Computed values

compound; symmetry; functional; maximum zone-center phonon frequency without the nonanalytic correction [cm-1]
Mn₅H₂F₈; C2/m; r2SCAN+U; 1113